PET-OMat-S (machine-learned potential) run on Pb6S2TeSe3 (Cm) finished: cell volume (Z = 2) = 716.3 Å³, volume per atom = 29.84 Å³
DFT-PBEsol run on wurtzite GaAs (P6_3mc, no. 186) finished: cell volume (Z = 2) = 92.06 Å³
r2SCAN+SOC run on Mg2Cu3PtZn6 (Imm2, no. 44) finished: cell volume = 361.3 Å³, number of atoms in the cell = 24, volume per atom = 15.05 Å³
DFT-HSE06 run on Li2BiSbO6 (C2, no. 5) finished: cell volume = 244.4 Å³, number of formula units Z = 2
DFT-r2SCAN run on Sc2Ti8C9 (C2/m, no. 12) finished: cell volume = 424.8 Å³, number of formula units Z = 2
DFT-PBEsol run on BaMg2LaMn (P4/mmm, no. 123) (remark: doubtful) finished: cell volume (5 atoms) = 142.6 Å³
r2SCAN+U run on RbCeZn2Cl8 (R-3, no. 148) finished: cell volume (hexagonal axes) = 1027 Å³, number of formula units Z = 3
r2SCAN+rVV10 run on K2Se2 (P-62m, no. 189) finished: cell volume = 406.0 Å³, number of atoms in the cell = 12, volume per atom = 33.83 Å³
DFT-r2SCAN run on HfZr3CN3 (Pm-3m, no. 221) finished: cell volume (8 atoms) = 97.44 Å³, volume per atom = 12.18 Å³
r2SCAN+D4 run on Bi2O2S (I4/mmm) finished: cell volume = 174.7 Å³, number of formula units Z = 2, volume per atom = 17.47 Å³
DFT-r2SCAN run on Tl3AsO4 (P6_3, no. 173) finished: cell volume = 344.3 Å³, number of atoms in the cell = 16
DFT-PBEsol run on LaZnSn (Ima2, no. 46) finished: cell volume (12 atoms) = 300.6 Å³, volume per atom = 25.05 Å³